Simulation summary

r²SCAN gives Na$_3$PbF$_7$ (Cm, monoclinic) a ΔH$_f$ of -2.64 eV/atom. r²SCAN+U predicts that FrFePO$_4$·6H$_2$O (Imm2, orthorhombic) has a ΔH$_f$ of -1.44 eV/atom. r²SCAN gives RuCuGa$_2$ (P4/mmm, tetragonal) a ΔH$_f$ of -0.23 eV/atom. vdW-DF3-opt1 predicts that Rb$_2$PdF$_3$Cl (Amm2, orthorhombic) (remark: doubtful: it includes the strain energy of another functional's geometry) has a ΔH$_f$ of -2.08 eV/atom. GGA-PBEsol gives Zr$_2$Ag$_2$ZnF$_{14}$ (C2/m, monoclinic) a ΔH$_f$ of -2.70 eV/atom. TPSS predicts that ordered AgBTe$_{0.25}$S$_{0.25}$Se$_{1.5}$ (P1, triclinic) (remark: doubtful: it includes the strain energy of another functional's geometry) has a ΔH$_f$ of -0.02 eV/atom. HSE predicts that ZrW$_3$Si$_2$ (Fmm2, orthorhombic) (remark: doubtful: it includes the strain energy of another functional's geometry) has a ΔH$_f$ of -0.25 eV/atom. r²SCAN gives Zn$_3$RuSe$_8$ (R$\bar{3}$, rhombohedral) a ΔH$_f$ of -0.42 eV/atom. rev-vdW-DF2 predicts that rock-salt CaTe (Fm-3m) has a ΔH$_f$ of -1.71 eV/atom. Experiment gives it a formation enthalpy of -63 kcal/mol. PBEsol+D3(BJ) gives InAl2GaAs2Sb2 (Cm) (remark: doubtful: it includes the strain energy of another functional's geometry) a ΔH$_f$ of -0.11 eV/atom. r²SCAN+rVV10 predicts that CuIn3Al8Sb12 (P1) has a ΔH$_f$ of -0.15 eV/atom. r²SCAN predicts that HfFeAl4 (Pmma) has a ΔH$_f$ of -0.26 eV/atom.